First-principles data

Q: What does r2SCAN give for the (10-10) surface of LaMg2 in P63/mmc (ending in La2Mg over 2 Mg)?
A: The WF is 3.09 eV.

Q: What does r2SCAN give for Ba3TmRu2O9 in P63/mmc?
A: The ω_max is 796 cm⁻¹, the average phonon frequency is 296 cm⁻¹, the Debye characteristic temperature from the first moment of the phonon spectrum is 568 K, the maximum phonon gap is 58 cm⁻¹, the phonon zero-point energy EZP is 55.1 meV/atom and the constant-volume specific heat (Cv, 298 K) is 0.330 J/g·K.

Q: What does r2SCAN give for Ge3C5 in P1?
A: The Debye temperature (elastic) is 610.5 K.

Q: What does rev-vdW-DF2 give for Sb2S2Se in R3m?
A: The atomic volume is 25.2 A^3/atom.

Task: estimate the r²SCAN+rVV10 with HSE06 band edges result for the antifluorite Na2O(111)/hexagonal Na3P(10-10) interface.
Answer: barrier height for holes going from Na2O to Na3P -0.895 eV and barrier height for electrons going from Na3P to Na2O 1.54 eV

Task: estimate the HSE06 result for ordered MgS0.5Te0.5 in R3m (strained +3% in shear between [1-100] and [0001]).
Answer: theoretical electronic band gap 2.32 eV

Q: What does HSE06 give for RbKBeBr4 in P2_1/m?
A: The theoretical electronic band gap is 5.80 eV.

Task: estimate the r2SCAN result for Hf4AlC2Sb in P-6m2.
Answer: width of the energy range where the principal components of Re ε differ in sign 0.00 eV and mean ε2 over 800–2500 nm (interband only, no Drude term) 37

Q: What does r2SCAN give for a neutral boron vacancy (VB) in Mg2TiIr5B2 in P4/mbm (μ_B at the B-rich limit)?
A: The formation energy before relaxation is 2.01 eV and the change in net magnetic moment is 0.0 Bohr magnetons.

Q: What does r2SCAN give for TaRh2Cu in Fm-3m?
A: The PDOS(EF) of tantalum 5d orbitals per eV per atom of Ta is 0.33, the PDOS(EF) of rhodium 4d orbitals per eV per atom of Rh is 0.20 and the PDOS(EF) of copper 3d orbitals per eV per atom of Cu is 0.037.

Task: estimate the r2SCAN result for Hf5Mn4Co in P4/mmm.
Answer: elastic constant C11 249 GPa, elastic constant C12 60.0 GPa, elastic constant C13 82.1 GPa, elastic constant C33 176 GPa, elastic constant C44 53.6 GPa and elastic constant C66 49.0 GPa

Q: What does r²SCAN+rVV10 give for C10H17N3O5S in P21?
A: The heat of formation is -0.39 eV/atom.

Q: What does r²SCAN+rVV10 with HSE06 band edges give for F-43m TiPtSn(110) on P63/mmc BN(0001)?
A: The barrier height for holes going from TiPtSn to BN is 2.49 eV and the barrier height for electrons going from BN to TiPtSn is -1.82 eV.

Q: What does r²SCAN with HSE06 band edges give for a vanadium dopant on an aluminum site in zincblende AlN?
A: The (1+/2+) double donor level above the valence band is 1.95 eV, the (1+/2+) double donor level below the conduction band is 2.60 eV, the (0/1+) donor level above the valence band is 2.85 eV and the donor ionization energy (0/1+) is 1.71 eV.

Task: estimate the r2SCAN result for CaEu(CN2)Cl2 in Cm.
Answer: atomic volume 19.4 A^3/atom

Task: estimate the r2SCAN result for V5FeSi2 in P-4m2.
Answer: shortest V–V bond length 2.30 Å, minimum V–Fe interatomic distance 2.32 Å and minimum V–Si interatomic distance 2.57 Å

Task: estimate the r2SCAN result for Ca2PtAu3Ge4 in P-4m2.
Answer: real part ε1 of the complex permittivity for 633 nm light -7.6 and imaginary dielectric function ε2(633 nm) 10

Q: What does HSE06 give for CuCd2As2O8 in P-1?
A: The highest spin magnetic moment among all atomic sites is 0.766 Bohr magnetons.

Task: estimate the r2SCAN result for Hf5TiFe4 in P4/mmm.
Answer: electric field gradient (EFG) Vzz at titanium nuclei 2.18 ×10²¹ V/m², asymmetry parameter of the electric field gradient at Ti 0.65, Ti quadrupolar coupling constant CQ (absolute value) 13.0 MHz and highest NQR transition frequency for Ti 2.66 MHz

Task: estimate the SevenNet-0+D3(BJ) (machine-learned potential) result for CdHOBr in P63mc (+3% biaxial strain in the (0001) plane).
Answer: elastic strain energy 6.883 meV/atom and average in-plane stress (tensile positive) 2.140 GPa

Task: estimate the r2SCAN result for KCuF4 in P21/c.
Answer: minimum Cu–F interatomic distance 1.76 Å and minimum K–F interatomic distance 2.67 Å

Q: What does r²SCAN+SOC give for C2H5Cl3O in Pca2_1?
A: The hole-band spin splitting is 4 meV and the conduction-electron spin splitting is 0.00 meV.

Q: What does r2SCAN give for La2Rh4Ga3Sn in P-4m2?
A: The mean Bader charge on lanthanum atoms is 1.62 e, the mean Bader charge on rhodium atoms is -1.02 e, the mean Bader charge on gallium atoms is 0.19 e and the mean Bader charge on tin atoms is 0.27 e.

Q: What does r2SCAN give for Ce2PtGa in Amm2?
A: The heat of formation is -0.87 eV/atom.

Task: estimate the r2SCAN result for Sr2CuAtO6 in C2/m.
Answer: heat of formation -1.63 eV/atom

Task: estimate the r2SCAN result for LaOF in Pnma.
Answer: shear modulus of elasticity 57.7 GPa, Young's modulus 150 GPa, Poisson's ratio ν 0.30, ρ 6.07 g/cc, bulk modulus (K) 124 GPa and universal anisotropy 0.10
Measurements on LaOF (CaF2 type, Fm-3m) find a density of 6 g/cm³ (X-ray density from lattice constants, X-ray diffraction).

Q: What does r2SCAN give for MgLuPt2Al2 in P-3m1 (lattice parameters set to MgLaPt2Al2 values)?
A: The ρλ along the c-axis is 16.07 10⁻¹⁶ Ω m².

Q: What does r²SCAN+rVV10 with HSE06 band edges give for the cubic BN(110)/cubic YNiBi(110) interface?
A: The barrier height for holes going from BN to YNiBi is -3.06 eV and the barrier height for electrons going from YNiBi to BN is 2.52 eV.

Task: estimate the LDA result for VMnIrRh in Pmmm.
Answer: K0 290 GPa

Q: What does r2SCAN give for Zr6As2S in C2/m?
A: The real part ε1 of the complex permittivity for 633 nm light is 2.9 and the imaginary dielectric function ε2(633 nm) is 20.

Task: estimate the PBEsol result for AlPbO3 in P-31m (uniaxially strained by +1% along [11-20], zero transverse strain).
Answer: elastic strain energy 0.883 meV/atom and uniaxial stress (tension positive) 1.876 GPa

Task: estimate the r2SCAN result for LiYRuH6 in F-43m.
Answer: electron effective mass 0.67 m0